Simulation summary

Compound & Space group & Case & Method & Remark & Result \\
\hline
ScCu$_2$Zn$_9$ intermetallic & #141 & - & r2SCAN meta-GGA & - & unscreened plasma energy of the conduction electrons 4.25 eV; smallest principal value of unscreened ħω_p 3.70 eV; ħω of the lowest plasmon 12.57 eV; Q$_{LSP}$ (−ε′/ε″) at 633 nm 0.18; absorptance averaged over the solar spectrum in the opaque limit 35 %; visible light transmission (VLT) through a 10 nm film 17 % \\
lanthanum aluminum silicide LaAl$_2$Si$_2$ & #139 & Vac$_\text{La}$ (q = 0), 45-atom cell & WC & - & average DOS within approximately ±0.4 eV of the Fermi level 0.446 states/eV per atom \\
tantalum cobalt germanide TaCoGe & #129 & +0.75% uniaxial strain along [001] & HISS & - & mean atomic volume 13.7 Å³/atom \\
nickel cobalt germanide NiCo$_4$Ge$_2$ & #166 & +0.75% biaxial strain in the (0001) plane & HSE06 hybrid DFT & - & average DOS within approximately ±0.2 eV of the Fermi level 0.446 states/eV per atom; spin polarisation in the vicinity of the Fermi level -47.32 %; maximum atom-resolved spin moment 1.610 Bohr magnetons \\
silicon ditelluride (SiTe$_2$) & #14 & - & HSE06 with spin–orbit coupling & - & S (undoped, highest-σ direction, 600 K) -285 μV K⁻¹; S (undoped, highest-σ direction, 900 K) -318 μV K⁻¹; thermoelectric power of the undoped crystal along its second-best conducting axis at 600 K -56 μV K⁻¹; thermopower S at 900 K (undoped, direction of third-highest electrical conductivity) -59 μV K⁻¹ \\
LiAlTe2 & I-42d & F on Te's site & r2SCAN+rVV10 with HSE06 band edges & - & number of unpaired spins in charge state +1 0.00; number of unpaired spins in charge state 0 1; number of unpaired spins in charge state -1 0.00 \\
Sn2GeF8 & C2/m & electrons & HSE06 with spin–orbit coupling & - & S at carrier concentration 1e+18 cm⁻³ and T = 300 K -623 μV K⁻¹; S at carrier concentration 1e+19 cm⁻³ and T = 300 K -427 μV K⁻¹; S at carrier concentration 1e+20 cm⁻³ and T = 300 K -240 μV K⁻¹; S at carrier concentration 1e+21 cm⁻³ and T = 300 K -88 μV K⁻¹ \\
Fe$_4$CoAl$_5$ intermetallic & #123 & - & r2SCAN meta-GGA & - & Co–Al nearest-neighbor distance 2.44 Å; Fe–Al nearest-neighbor distance 2.56 Å \\
Sc4NiRu2Zn & R-3m & - & r2SCAN meta-GGA & - & unscreened plasma energy of the conduction electrons 4.41 eV; smallest principal value of unscreened ħω_p 4.35 eV; ħω of the lowest plasmon 13.56 eV; Q$_{LSP}$ (−ε′/ε″) at 633 nm 0.07; absorptance averaged over the solar spectrum in the opaque limit 41 %; visible light transmission (VLT) through a 10 nm film 36 % \\
tin cadmium selenide SnCd$_3$Se$_4$ & #69 & - & r2SCAN meta-GGA & - & mean atomic volume 24.0 Å³/atom \\
Ru2Te3 & R-3 & - & optB86b-vdW & doubtful: it includes the strain energy of another functional's geometry & formation energy -0.07 eV per atom \\
Al$_2$GeIn$_2$MgO$_8$ & #8 & - & BLYP & - & computed band gap 1.83 eV \\
LaZnSbO & P4/nmm & O vacancy, in the growth that favours it most & r2SCAN with HSE06 band edges & further charges may be stable & formation energy for E$_F$ in the middle of the band gap 1.30 eV \\
FeRh2Zn & Fm-3m & - & r2SCAN with spin–orbit coupling & - & orbital moment of Fe for a-axis magnetisation 0.050 Bohr magnetons; orbital moment of Rh for a-axis magnetisation 0.022 Bohr magnetons \\
P$_6$Sb$_4$Se$_{18}$ & #14 & - & r2SCAN with spin–orbit coupling & - & valence-band spin splitting 0.00 meV; coefficient α of the SOC-induced valence-band spin splitting 0.00 eV Å; spin-splitting energy ΔE (CB) 0.00 meV; linear spin-splitting coefficient of the conduction band 0.00 eV Å \\
TaFeRuAl intermetallic & #216 & - & r2SCAN meta-GGA & - & distance to the convex hull 31 meV/atom; E$_{coh}$ per atom 6.16 eV per atom; theoretical density 11.09 g/cc; heat of formation with spin-orbit effects included -0.533 eV per atom \\
yttrium silver germanide YAg$_6$Ge$_2$ & #123 & - & r2SCAN meta-GGA & - & imaginary dielectric function ε$_2$ (interband only) at 3 eV 8.5; imaginary dielectric function ε$_2$ (interband only) at 5 eV 5.5 \\
Cr & Pm-3n & - & r2SCAN meta-GGA & - & formation energy 0.35 eV per atom \\
GaAlSSe2 & Cc & neutral Al vacancy, 30-atom cell & r2SCAN meta-GGA & doubtful & computed width of the largest electronic gap close to E$_F$ 0.881 eV \\
strontium rhodium hydride SrRhH$_5$ & #57 & - & r2SCAN meta-GGA & - & elastic stiffness constant C$_{11}$ 104 GPa; elastic stiffness constant C$_{12}$ 29.1 GPa; elastic stiffness constant C$_{13}$ 32.0 GPa; elastic stiffness constant C$_{22}$ 105 GPa; elastic stiffness constant C$_{23}$ 31.2 GPa; elastic stiffness constant C$_{33}$ 102 GPa \\
tungsten cobalt nickel silicide WCoNiSi$_3$ & #25 & - & r2SCAN meta-GGA & - & average DOS within approximately ±0.4 eV of the Fermi level 0.573 states/eV per atom \\
BKLi$_2$N$_2$ & #139 & - & HSE06+BSE & - & binding energy of the first direct exciton 0.938 eV; 589 nm refractive index with excitonic contributions included 1.964 \\
m-hafnium oxide & - & N$_\text{O}$–S$_\text{O}$ & HSE06 hybrid DFT & N_O–S_O(+5) may not be converged; the host may rearrange around N_O–S_O(+3); a level of N_O–S_O may be missing & trap level E$_t$ − E$_v$ (5+/3+) 1.48 eV; trap depth E$_c$ − E$_t$ (5+/3+) 4.21 eV \\
MnSb2F8 & C2/m & - & r2SCAN+U+rVV10 & without LO-TO splitting & highest phonon wavenumber at q = 0 (without LO–TO splitting) 536 1/cm \\
PtIn$_4$Ga intermetallic & #141 & - & r2SCAN meta-GGA & - & 5d-projected local density of states at the Fermi level per eV per platinum atom 0.18; 5s-projected local density of states at the Fermi level per eV per indium atom 0.11; 5p-projected local density of states at the Fermi level per eV per indium atom 0.24; 4s-projected local density of states at the Fermi level per eV per gallium atom 0.044; 4p-projected local density of states at the Fermi level per eV per gallium atom 0.29 \\
AlB$_3$Ba$_3$O$_9$ & #148 & at 300 K & r2SCAN meta-GGA & - & κ$_{lat}$ (a axis) 2.8 W/mK; phonon thermal conductivity along b 2.8 W/mK; lattice thermal conductivity along [001] 4.1 W/mK \\
strontium yttrium cobalt oxide Sr$_3$YCoO$_6$ & #167 & - & r2SCAN+U & - & mean Sr on-site force constant 127 N/m; mean Y on-site force constant 305 N/m; mean Co on-site force constant 398 N/m; mean O on-site force constant 159 N/m \\
LiC6 & P6/mmm & - & r2SCAN meta-GGA & - & inverse absorption coefficient α⁻¹ at 30.4 nm from time-dependent density functional theory 28.2 nm; inverse absorption coefficient α⁻¹ at 58.4 nm from time-dependent density functional theory 5.6 nm; reflectance at a wavelength of 30.4 nm from time-dependent density functional theory 1.2 %; reflectance at a wavelength of 58.4 nm from time-dependent density functional theory 21.9 % \\
C$_8$H$_{12}$N$_6$O$_4$ & #14 & - & HSE06 hybrid DFT & - & computed band gap 6.47 eV \\
W$_6$MoRh intermetallic & #65 & - & r2SCAN meta-GGA & - & mean atomic volume 15.6 Å³/atom \\
Ba$_2$CaIn$_3$Sn$_4$ intermetallic & #115 & - & r2SCAN meta-GGA & - & formation energy -0.52 eV per atom \\
potassium silver thorium sulfide KAgThS$_3$ & #63 & - & r2SCAN+rVV10 & - & EFG tensor eigenvalue V$_{zz}$ for K -0.089 ×10²¹ V/m²; (V$_{xx}$ − V$_{yy}$)/V$_{zz}$ at the K site 0.70; magnitude of C$_Q$(K) 0.129 MHz; highest zero-field quadrupole resonance frequency of the K nuclei 0.070 MHz; EFG tensor eigenvalue V$_{zz}$ for Ag -4.26 ×10²¹ V/m²; (V$_{xx}$ − V$_{yy}$)/V$_{zz}$ at the Ag site 0.01 \\